According to DFT-LDA, tetragonal NaAuCl2 in P4/mmm, #123 has a unit cell volume (4 atoms) of 80.11 Å³.
At the r2SCAN+D4 level, monoclinic germanium monosulfide (GeS) in P2_1/c, #14 shows a unit cell volume (Z = 8) of 345.1 Å³ and a volume per atom of 21.57 Å³.
At the r2SCAN+rVV10 level, orthorhombic CsAgZrTe3 in Cmcm, #63 shows a unit cell volume (24 atoms) of 794.6 Å³.
At the r2SCAN+rVV10 level, cubic Bi3InO6 in Ia-3, #206 shows a unit cell volume (80 atoms) of 1282 Å³.
At the DFT (r2SCAN) level, monoclinic CuScSe2 in P2_1/c, #14 shows a unit cell volume (Z = 8) of 664.6 Å³ and a volume per atom of 20.77 Å³.
At the rMS-RPBEl level, CaCu4In in F-43m shows a unit cell volume of 377.8 Å³ and a number of atoms in the cell of 24.
At the SG4 level, cubic Cu3PTe4 in P-43m, #215 shows a unit cell volume (Z = 1) of 199.6 Å³.
At the PET-OMAD-S (machine-learned potential) level, tetragonal NaIn3P2Te2 in P-4m2, #115 shows a unit cell volume (Z = 1) of 247.7 Å³.
According to DFT (r2SCAN), orthorhombic ScMgGaSn in Pmmm, #47 has a unit cell volume of 81.04 Å³ and a number of atoms in the cell of 4.
At the rev-vdW-DF2 level, monoclinic Hf2PtSe4TeS in Cm, #8 shows a unit cell volume (18 atoms) of 429.4 Å³.
According to DFT (r2SCAN), orthorhombic Ta2W in Cmcm, #63 has a unit cell volume of 206.6 Å³ and a number of formula units Z of 4.
According to DFT (PBEsol), orthorhombic CdPb2SSe2 in Cmc2_1, #36 has a unit cell volume of 643.9 Å³ and a number of atoms in the cell of 24.